{"compound": "MoNi3Zn2", "space_group": "P4/mmm", "method": "HSE", "conventional cell volume (6 atoms) [Å³]": 72.52, "volume per atom [Å³]": 12.09}